2H-NbS2 (P63/mmc)
functional: r2SCAN+rVV10
magnetization M: 0.00 μB per atom

Sr2La2CuO2N2 (I4/mmm)
functional: DFT-r2SCAN
magnetization M: 0.00 μB per atom

Fe2PtPd (P4/mmm), under biaxial strain of +1.6% in the (001) plane
functional: DFT (LDA)
magnetization M: 1.58 μB per atom

PbFeC2O6 (R-3m)
functional: DFT-HSE06
magnetization M: 0.40 μB per atom